Computed values

compound; symmetry; theory; result
In₃Te₄Br; Cm; r²SCAN+rVV10; "cell volume V 577.9 Å³; number of formula units Z 2"
Al₂CuIr; Cmme; LDA; "cell volume V 207.0 Å³; number of formula units Z 4"
CsLi6TaO6; R-3m; r²SCAN; "cell volume V (hexagonal axes) 441.4 Å³; number of formula units Z 3"
Sn₂NiHo; Pnma; r²SCAN; "cell volume V 1023 Å³; number of formula units Z 12"